First-principles data

Calculations on hafnium indium carbide in R-3m with HSE06 yield a unit cell volume (hexagonal axes, Z = 3) of 211.6 Å³.
With r2SCAN, we obtain for the Ti-V compound TiV3 in Fm-3m a unit cell volume of 238.2 Å³, a number of atoms in the cell of 16 and a volume per atom of 14.89 Å³.
Calculations on AlSbO3S in P-1 with r2SCAN+rVV10 yield a unit cell volume of 1210 Å³ and a number of formula units Z of 12.
With PBE, we obtain for zirconium(I) bromide in C2/m a unit cell volume of 817.0 Å³ and a number of formula units Z of 16.
With r2SCAN, we obtain for fcc elemental iron a unit cell volume of 48.52 Å³ and a number of atoms in the cell of 4.
Calculations on Cu2SiSeS2 in Cc with PBEsol yield a unit cell volume of 432.1 Å³, a number of atoms in the cell of 24 and a volume per atom of 18.00 Å³.
Calculations on the scandium chromium carbide Sc2CrC3 in Pbam with r2SCAN yield a unit cell volume of 267.1 Å³ and a number of formula units Z of 4.
With PBE+D3(BJ), we obtain for In5P2As3 in Imm2 a unit cell volume (20 atoms) of 551.9 Å³.